Calculated properties

* BiYTe (Pnma, #62): r2SCAN+rVV10 magnetic moment 0.00 μB/atom
* ilmenite iron(II) titanate (R-3, #148): AM05 magnetic moment 0.80 μB/atom
* GaMn4C2As (P-6m2, #187), ferromagnetic: AM05 magnetic moment 0.81 μB/atom
* CmPt2 (Fd-3m), at 12 GPa: WC magnetic moment 2.30 μB/atom
* Zr2CrNaF11 (C2/m, #12): r2SCAN+U magnetic moment 0.00 μB/atom
* NiPd (R-3m, #166): PBEsol magnetic moment 0.55 μB/atom
* YIrCu (Pnma): r2SCAN+rVV10 magnetic moment 0.00 μB/atom
* Ni5Ag (P4/mmm), on the lattice of Pd5Ag: PBEsol (remark: doubtful: a control may not isolate what it is meant to, or may not be quite as described) magnetic moment 0.56 μB/atom
* SnNaTe (P-3m1, #164): optB86b-vdW magnetic moment 0.00 μB/atom
* InAcIO6 (P312, #149): r2SCAN magnetic moment 0.11 μB/atom
* FeGe2 (P4/mmm): r2SCAN magnetic moment 0.61 μB/atom
* Pu3Tl5O12 (P-62m, #189): r2SCAN magnetic moment 0.25 μB/atom